| formula | symmetry | theory | result |
|---|---|---|---|
| BaYb2Sb2 | P-3m1 | r²SCAN+rVV10 | nearest-neighbour Yb–Sb distance 3.10 Å; nearest-neighbour Ba–Sb distance 3.62 Å |
| CaPtZn2 | Pnma | DFT-r2SCAN | DOS at EF with SOC 0.43 per eV per atom; SOC-corrected cohesive energy 3.21 eV atom⁻¹ |
| ZrCoSi3 | Cmmm | DFT-PBEsol | bulk modulus 164 GPa |
| NaPdSb | P63/mmc | r²SCAN+SOC | formation energy per atom -0.4 eV atom⁻¹ |